Task: estimate the PET-MAD-S 1.6+D3(BJ) (machine-learned potential) result for monoclinic W$_4$S$_7$Te (space group Cm).
Answer: conventional cell volume 457.5 Å³ and number of formula units Z 2

Q: What does r2SCAN give for tetragonal Nb$_2$LuLaO$_8$ (space group I$\bar{4}$)?
A: The conventional cell volume (Z = 2) is 311.8 Å³.

Q: What does r²SCAN+SOC give for hexagonal V$_3$Ta$_4$ (space group P6/mmm)?
A: The conventional cell volume is 113.0 Å³ and the number of atoms in the cell is 7.

Q: What does r2SCAN give for monoclinic magnesium antimonate (MgSb$_2$O$_6$) (space group C2/m)?
A: The conventional cell volume is 222.0 Å³ and the number of formula units Z is 2.

Q: What does r2SCAN give for monoclinic Cu$_2$Ca$_2$Ge$_2$C (space group C2/m)?
A: The conventional cell volume is 244.4 Å³, the number of atoms in the cell is 14 and the volume per atom is 17.46 Å³.

Task: estimate the MACE-MPA-0 (machine-learned potential) result for monoclinic Pt$_3$Ir$_5$Mo$_7$W (space group Pm).
Answer: conventional cell volume (16 atoms) 240.2 Å³

Task: estimate the r2SCAN result for orthorhombic NiMoTi$_3$ (space group Cmcm).
Answer: conventional cell volume 297.4 Å³ and number of atoms in the cell 20

Task: estimate the r²SCANh result for BiSc7In24S48 (space group R3).
Answer: conventional cell volume (hexagonal axes) 5299 Å³, number of atoms in the cell 240 and volume per atom 22.08 Å³

Q: What does PET-OMat-S (machine-learned potential) give for rhombohedral RuNi (space group R$\bar{3}$m)?
A: The conventional cell volume (hexagonal axes) is 150.2 Å³, the number of atoms in the cell is 12 and the volume per atom is 12.52 Å³.

Q: What does r2SCAN give for tetragonal ZrLiGe (space group P4/nmm)?
A: The conventional cell volume (6 atoms) is 105.5 Å³.

Task: estimate the MACE-MPA-0 (machine-learned potential) result for rhombohedral Ni$_2$CoRuSi$_8$ (space group R$\bar{3}$m).
Answer: conventional cell volume (hexagonal axes, Z = 3) 494.0 Å³

Q: What does PET-OMAD-S+D3(BJ) (machine-learned potential) give for triclinic Sb$_4$SeS$_2$Te$_3$ (space group P1)?
A: The conventional cell volume is 527.6 Å³, the number of atoms in the cell is 20 and the volume per atom is 26.38 Å³.

Q: What does r2SCAN give for YGaAl2N4 (space group P-42m)?
A: The conventional cell volume is 99.48 Å³ and the number of atoms in the cell is 8.

Task: estimate the PBEsol result for cubic SnTaBa$_2$O$_6$ (space group Fm$\bar{3}$m).
Answer: conventional cell volume (40 atoms) 596.8 Å³

Q: What does r2SCAN give for monoclinic MoVTiN$_3$ (space group P2$_1$/m)?
A: The conventional cell volume is 111.1 Å³ and the number of formula units Z is 2.

Task: estimate the PBEsol result for tetragonal GaNi$_2$La$_2$ (space group P4/mbm).
Answer: conventional cell volume (10 atoms) 202.4 Å³

Q: What does PBEsol give for orthorhombic Sb$_2$SeO$_6$ (space group Ccce)?
A: The conventional cell volume (36 atoms) is 467.7 Å³.

Task: estimate the r2SCAN result for tetragonal niobyl phosphate (NbPO$_5$) (space group P4/nmm).
Answer: conventional cell volume 169.1 Å³, number of atoms in the cell 14 and volume per atom 12.08 Å³

Q: What does r2SCAN give for CaScSn6 (space group P4/mmm)?
A: The conventional cell volume (8 atoms) is 203.0 Å³.

Q: What does r2SCAN give for monoclinic SnPb$_2$HgS$_4$ (space group C2/m)?
A: The conventional cell volume (Z = 2) is 396.5 Å³.

Q: What does LDA give for monoclinic Ni$_5$Fe$_3$ (space group P2/m)?
A: The conventional cell volume (Z = 1) is 82.16 Å³ and the volume per atom is 10.27 Å³.

Task: estimate the PBEsol result for tetragonal potassium monouranate (K$_2$UO$_4$) (space group I4/mmm).
Answer: conventional cell volume 245.6 Å³ and number of atoms in the cell 14

Task: estimate the r2SCAN result for caesium silver indium chloride double perovskite.
Answer: conventional cell volume (Z = 4) 1164 Å³

Q: What does SevenNet-l3i5 (machine-learned potential) give for CuPt-ordered Ga2AsSb (space group R3m)?
A: The conventional cell volume (hexagonal axes) is 318.2 Å³, the number of formula units Z is 3 and the volume per atom is 26.52 Å³.